First-principles data

AgPd4La2Ge3 (space group No. 115) by r2SCAN meta-GGA → Bader volume averaged over La sites 21.9 Å³, Bader volume averaged over Pd sites 20.4 Å³, Bader volume averaged over Ag sites 18.6 Å³, Bader volume averaged over Ge sites 18.2 Å³
Sn5RhLa (space group No. 123) by r2SCAN meta-GGA (remark: metallic, and in good metals electrons carry most of the heat) → longitudinal sound velocity 3.68 km s⁻¹, transverse sound velocity 1.81 km s⁻¹, Debye sound velocity v_D 2.03 km s⁻¹, θ_Debye 207 K, minimum lattice thermal conductivity κ_min 0.48 W m⁻¹ K⁻¹
C14H8Se2 (space group No. 14), (100) biaxial strain, ε = +2% by rVV10 → computed energy band gap 2.29 eV
DyAl (space group Pm-3m) by r2SCAN meta-GGA → Dy 5d partial density of states at the Fermi level per eV per Dy atom 0.40, Al 3p partial density of states at the Fermi level per eV per Al atom 0.13
CaSi/CdTe(001) contact by r2SCAN meta-GGA → interfacial energy -0.74 J/m²
CdGa36P36S (space group R3), no spin by r²SCANh → computed energy band gap 2.32 eV
AuTe2I (space group No. 51), free holes by HSE06 + SOC → maximum PF/τ at 600 K 6.4 ×10¹⁰ W/(m K² s), maximum PF/τ at 900 K 14 ×10¹⁰ W/(m K² s)
Sn4AuPd3Y2 (space group No. 115) by r2SCAN meta-GGA → mean net atomic charge of Y from Bader analysis 1.76 e, mean net atomic charge of Pd from Bader analysis -1.02 e, mean net atomic charge of Au from Bader analysis -0.99 e, mean net atomic charge of Sn from Bader analysis 0.13 e
TiAg3Y3S8 (space group No. 166), n-type carriers by r²SCAN + SOC (remark: The undoped crystal's own electrons and holes change the coefficient by 10 μV/K or more up to 10¹⁸ per cm³ at 600 K and up to 10¹⁹ at 900 K, and the second set's often at heavier doping and lower temperature too. Those values, of which some even have their sign reversed, hang on the gap, and on giving electrons and holes the same relaxation time. r2SCAN usually makes a gap too narrow. HSE06 gives these bands a gap of 1.70 eV) → maximum PF/τ at 300 K 20 ×10¹⁰ W/(m K² s), maximum PF/τ at 600 K 24 ×10¹⁰ W/(m K² s), maximum PF/τ at 900 K 23 ×10¹⁰ W/(m K² s)
InPt6W (space group No. 123) by r2SCAN meta-GGA → unit-cell parameter a 3.966 Å, c 8.018 Å
SrGa2Sb2 (space group R-3m) by r²SCAN+rVV10 → interband ε_2 at 3 eV 17, interband ε_2 at 5 eV 8.8
amorphous Ge22As29Sb10Te39 (at.%) by r²SCAN+rVV10 (remark: a learned potential made the glass) → ρ 5.39 g/cm3